Simulation summary

| Crystal | Space group | Method | Result |
|---|---|---|---|
| K3TaF8 | P6_3mc, No. 186 | r²SCAN | one-dimensional r.m.s. amplitude of vibration of potassium atoms at 298 K 0.139 Å; one-dimensional r.m.s. amplitude of vibration of tantalum atoms at 298 K 0.108 Å; one-dimensional r.m.s. amplitude of vibration of fluorine atoms at 298 K 0.158 Å |
| ε-InSe | P-6m2, No. 187 | r2SCAN+rVV10 | one-dimensional r.m.s. amplitude of vibration of indium atoms at 298 K 0.125 Å; one-dimensional r.m.s. amplitude of vibration of selenium atoms at 298 K 0.119 Å |
| RuP | Pnma | r²SCAN | one-dimensional r.m.s. amplitude of vibration of ruthenium atoms at 298 K 0.077 Å; one-dimensional r.m.s. amplitude of vibration of phosphorus atoms at 298 K 0.067 Å |
| Zr3O | R32, No. 155 | r²SCAN | one-dimensional r.m.s. amplitude of vibration of zirconium atoms at 298 K 0.067 Å; one-dimensional r.m.s. amplitude of vibration of oxygen atoms at 298 K 0.071 Å |
| ZnGeO3 | C2/c, No. 15 | r²SCAN | one-dimensional r.m.s. amplitude of vibration of zinc atoms at 298 K 0.088 Å; one-dimensional r.m.s. amplitude of vibration of germanium atoms at 298 K 0.069 Å; one-dimensional r.m.s. amplitude of vibration of oxygen atoms at 298 K 0.084 Å |
| Mn5O8 | C2/m, No. 12 | r2SCAN+U | one-dimensional r.m.s. amplitude of vibration of manganese atoms at 298 K 0.065 Å; one-dimensional r.m.s. amplitude of vibration of oxygen atoms at 298 K 0.073 Å |
| Cu4TiSe4 | I-42m, No. 121 | r²SCAN | one-dimensional r.m.s. amplitude of vibration of copper atoms at 298 K 0.118 Å; one-dimensional r.m.s. amplitude of vibration of titanium atoms at 298 K 0.077 Å; one-dimensional r.m.s. amplitude of vibration of selenium atoms at 298 K 0.096 Å |
| Tb3CuSiS7 | P6_3, No. 173 | r²SCAN | one-dimensional r.m.s. amplitude of vibration of terbium atoms at 298 K 0.084 Å; one-dimensional r.m.s. amplitude of vibration of copper atoms at 298 K 0.103 Å; one-dimensional r.m.s. amplitude of vibration of silicon atoms at 298 K 0.078 Å; one-dimensional r.m.s. amplitude of vibration of sulfur atoms at 298 K 0.085 Å |
| ZrCl3 | C2/m, No. 12 | r2SCAN+rVV10 | one-dimensional r.m.s. amplitude of vibration of zirconium atoms at 298 K 0.117 Å; one-dimensional r.m.s. amplitude of vibration of chlorine atoms at 298 K 0.139 Å |
| CaMnSe2 | R-3m, No. 166 | r²SCAN | one-dimensional r.m.s. amplitude of vibration of calcium atoms at 298 K 0.099 Å; one-dimensional r.m.s. amplitude of vibration of manganese atoms at 298 K 0.120 Å; one-dimensional r.m.s. amplitude of vibration of selenium atoms at 298 K 0.092 Å |
| PbSbO2Cl | Cmcm, No. 63 | r²SCAN | one-dimensional r.m.s. amplitude of vibration of lead atoms at 298 K 0.106 Å; one-dimensional r.m.s. amplitude of vibration of antimony atoms at 298 K 0.087 Å; one-dimensional r.m.s. amplitude of vibration of oxygen atoms at 298 K 0.104 Å; one-dimensional r.m.s. amplitude of vibration of chlorine atoms at 298 K 0.137 Å |
| La6Al2GeS14 | P3, No. 143 | r²SCAN | one-dimensional r.m.s. amplitude of vibration of lanthanum atoms at 298 K 0.092 Å; one-dimensional r.m.s. amplitude of vibration of aluminum atoms at 298 K 0.094 Å; one-dimensional r.m.s. amplitude of vibration of germanium atoms at 298 K 0.088 Å; one-dimensional r.m.s. amplitude of vibration of sulfur atoms at 298 K 0.096 Å |
| MnP-type FeAs | - | r²SCAN | one-dimensional r.m.s. amplitude of vibration of iron atoms at 298 K 0.067 Å; one-dimensional r.m.s. amplitude of vibration of arsenic atoms at 298 K 0.064 Å |
| NdCoSi3 | I4mm, No. 107 | r²SCAN | one-dimensional r.m.s. amplitude of vibration of neodymium atoms at 298 K 0.070 Å; one-dimensional r.m.s. amplitude of vibration of cobalt atoms at 298 K 0.063 Å; one-dimensional r.m.s. amplitude of vibration of silicon atoms at 298 K 0.080 Å |
| CaGa2S4 | Cccm, No. 66 | r²SCAN | one-dimensional r.m.s. amplitude of vibration of calcium atoms at 298 K 0.121 Å; one-dimensional r.m.s. amplitude of vibration of gallium atoms at 298 K 0.097 Å; one-dimensional r.m.s. amplitude of vibration of sulfur atoms at 298 K 0.100 Å |
| Zr3Zn3N | Fd-3m, No. 227 | r²SCAN | one-dimensional r.m.s. amplitude of vibration of zirconium atoms at 298 K 0.066 Å; one-dimensional r.m.s. amplitude of vibration of zinc atoms at 298 K 0.079 Å; one-dimensional r.m.s. amplitude of vibration of nitrogen atoms at 298 K 0.069 Å |
| Sr2AlO3F | P4/nmm | r²SCAN | one-dimensional r.m.s. amplitude of vibration of strontium atoms at 298 K 0.071 Å; one-dimensional r.m.s. amplitude of vibration of aluminum atoms at 298 K 0.063 Å; one-dimensional r.m.s. amplitude of vibration of oxygen atoms at 298 K 0.076 Å; one-dimensional r.m.s. amplitude of vibration of fluorine atoms at 298 K 0.115 Å |
| YVF7 | P2_1/c, No. 14 | r2SCAN+U | one-dimensional r.m.s. amplitude of vibration of yttrium atoms at 298 K 0.075 Å; one-dimensional r.m.s. amplitude of vibration of vanadium atoms at 298 K 0.073 Å; one-dimensional r.m.s. amplitude of vibration of fluorine atoms at 298 K 0.116 Å |
| Pu(BH4)2 | R-3m, No. 166 | r²SCAN | one-dimensional r.m.s. amplitude of vibration of plutonium atoms at 298 K 0.109 Å; one-dimensional r.m.s. amplitude of vibration of boron atoms at 298 K 0.112 Å; one-dimensional r.m.s. amplitude of vibration of hydrogen atoms at 298 K 0.178 Å |
| SrS2 | I4/mcm | r²SCAN | one-dimensional r.m.s. amplitude of vibration of strontium atoms at 298 K 0.097 Å; one-dimensional r.m.s. amplitude of vibration of sulfur atoms at 298 K 0.101 Å |
| Ho2O3 | C2/m, No. 12 | r²SCAN | one-dimensional r.m.s. amplitude of vibration of holmium atoms at 298 K 0.067 Å; one-dimensional r.m.s. amplitude of vibration of oxygen atoms at 298 K 0.081 Å |
| SrZnCr2O8 | R-3, No. 148 | r²SCAN | one-dimensional r.m.s. amplitude of vibration of strontium atoms at 298 K 0.129 Å; one-dimensional r.m.s. amplitude of vibration of zinc atoms at 298 K 0.098 Å; one-dimensional r.m.s. amplitude of vibration of chromium atoms at 298 K 0.084 Å; one-dimensional r.m.s. amplitude of vibration of oxygen atoms at 298 K 0.112 Å |
| Ga2AlN3 | Imm2, No. 44 | r²SCAN | one-dimensional r.m.s. amplitude of vibration of gallium atoms at 298 K 0.057 Å; one-dimensional r.m.s. amplitude of vibration of aluminum atoms at 298 K 0.057 Å; one-dimensional r.m.s. amplitude of vibration of nitrogen atoms at 298 K 0.061 Å |
| K2S3 | Cmc2_1, No. 36 | r2SCAN+rVV10 | one-dimensional r.m.s. amplitude of vibration of potassium atoms at 298 K 0.151 Å; one-dimensional r.m.s. amplitude of vibration of sulfur atoms at 298 K 0.138 Å |